Computed values

r2SCAN with spin–orbit coupling run on vanadyl arsenate (VO(AsO4)) in #62, conduction electrons (remark: The electrons are so heavy that they may hop rather than move in bands, which the calculation assumes) finished: thermoelectric power at 900 K and a carrier density of 1e+18 cm⁻³ = -807 μV K⁻¹, thermoelectric power at 900 K and a carrier density of 1e+19 cm⁻³ = -609 μV K⁻¹, thermoelectric power at 900 K and a carrier density of 1e+20 cm⁻³ = -410 μV K⁻¹, thermoelectric power at 900 K and a carrier density of 1e+21 cm⁻³ = -211 μV K⁻¹
r2SCAN+rVV10 run on AgP15 in #2, 300 K finished: median mean free path (MFP) of heat-conducting phonons = 19 nm, median heat-carrier speed = 2.7 km/s, median τ of heat-carrying phonons = 6.2 ps
r2SCAN+rVV10 run on Pm-3m VTc(110) on Im-3m V(110) finished: work of interfacial separation = 6.87 J/m2, shortest interfacial contact distance = 2.56 Å, contact potential difference Φ(VTc) − Φ(V) = -0.0831 eV
DFT (r2SCAN) run on Mg3Au2Ga3 in Cmcm finished: elastic constant C11 = 105 GPa, elastic constant C12 = 59.4 GPa, elastic constant C13 = 70.1 GPa, elastic constant C22 = 126 GPa, elastic constant C23 = 64.3 GPa, elastic constant C33 = 78.4 GPa
r2SCAN+rVV10 run on Ba2In5P5 in #62, (100) slab, terminated by Ba over Ba and P, from the bulk band edges finished: surface electron affinity (EA) = 1.62 eV
GW (G0W0 from r2SCAN) run on Ag3In(PO4)2 in #12 finished: theoretical minimum direct band gap = 3.89 eV, VBM quasiparticle weight Z = 0.78, quasiparticle weight at the conduction band minimum = 0.83, theoretical SOC-corrected band gap = 3.53 eV, theoretical smallest direct gap including spin–orbit coupling (SOC) = 3.85 eV
DFT (r2SCAN) run on Nb15Mo in Cmmm finished: ρλ figure of merit along the worst transport axis = 6.59 ×10⁻¹⁶ Ω m²
r2SCAN+rVV10 shifted to the HSE06 gap run on TlSr2YBr8 in #10 finished: photon energy hν at the 1 per micron onset of direct absorption = 4.47 eV, theoretical optical absorption onset relative to Eg = 0.13 eV, photon energy hν at the 10 per micron onset of direct absorption = 5.46 eV, direct absorption coefficient at 589 nm = 0.00 per μm, ideal PCE at 0.5 μm absorber thickness (direct transitions only) = 0.0 %
DFT (r2SCAN) run on La3AgSiS7 in #173, (11-21) slab finished: γ_surf = 0.69 J/m2
r2SCAN+rVV10 run on K2CeSc2Se6 in #12 finished: electron effective mass for density of states calculations = 35 m₀, conduction band effective density of states Nc at 300 K = 5.1e+21 cm^-3, splitting between the lowest and second-lowest conduction bands = 0.16 eV, hole effective mass = 1.1 m₀, valence band DOS mass = 2.2 m₀, Nv at 300 K = 8e+19 cm^-3
DFT (r2SCAN) run on Mn2Si3O8 in P-4 finished: max. atomic moment = 3.96 Bohr magnetons, spontaneous magnetization = 0.00 T, energy of the lowest non-ferromagnetic order relative to the ferromagnetic state = -217 meV per magnetic atom
DFT (LDA) run on PbZn2O3 in #71 finished: E_form = -1.55 eV/atom
r2SCAN+rVV10 run on C16H17N3O2 in P-1 finished: electron effective mass for density of states calculations = 2.5 m₀, conduction band effective density of states Nc at 300 K = 9.9e+19 cm^-3, splitting between the lowest and second-lowest conduction bands = 0.08 eV, hole effective mass = 14 m₀, valence band DOS mass = 10 m₀, Nv at 300 K = 8.2e+20 cm^-3
r2SCAN+rVV10 run on K3BiPu3S8 in #166 finished: N(EF) including spin-orbit coupling = 0.73 per eV per atom
DFT (r2SCAN) run on Pd6InO8 in #225 finished: interband ε2 at 0.5 eV = 1.6, interband ε2 at 0.75 eV = 1.7, interband ε2 at 1 eV = 1.5, interband ε2 at 1.25 eV = 0.72, interband ε2 at 1.5 eV = 0.22, interband ε2 at 2 eV = 3.2
mBEEF run on Mg5Co6Al in #71 finished: density of states within about 0.4 eV of the Fermi energy = 0.695 states/eV per atom, spin polarization P close to the Fermi level = -48.71 %, largest single-site spin moment (m_max) = 1.644 Bohr magnetons